Simulation summary

Th3Bi4 (#220) by r2SCAN+rVV10 -> average second-order on-site IFC of Th atoms 108 N/m, average second-order on-site IFC of Bi atoms 101 N/m
BaLa2MnSe5 (#140) by r2SCAN+rVV10 -> average second-order on-site IFC of Ba atoms 39 N/m, average second-order on-site IFC of La atoms 101 N/m, average second-order on-site IFC of Mn atoms 129 N/m, average second-order on-site IFC of Se atoms 90 N/m